DFT results

## tetragonal SrMg2H6 [P4/mmm], under an applied pressure of 12 GPa
MACE-MPA-0 (machine-learned potential) results
remark: without LO-TO splitting
ω_max(Γ): 2219 cm-1

## Y2Mn2O7 [Fd-3m]
r2SCAN meta-GGA results
phonon MFP at 50% of cumulative κL at room temperature from the Boltzmann transport equation with r2SCAN: 36.9 nm
proportion of heat-carrying phonon scattering due to four-phonon interactions in an r2SCAN BTE calculation at room temperature: 12.2 %